Computed values

## Y2NiRuO6 (P21/c), at 300 K
r2SCAN+U results
lattice thermal conductivity within one 100 nm grain (a): 3.9 W/(m K)
lattice thermal conductivity within one 100 nm grain (b): 4.5 W/(m K)
lattice thermal conductivity within one 100 nm grain (c): 4.3 W/(m K)

## Zn₂Sn₃O₈ (C2/m, no. 12), at 600 kelvin
r²SCAN results
lattice thermal conductivity within one 100 nm grain (a): 3.0 W/(m K)
lattice thermal conductivity within one 100 nm grain (b): 5.9 W/(m K)
lattice thermal conductivity within one 100 nm grain (c): 6.3 W/(m K)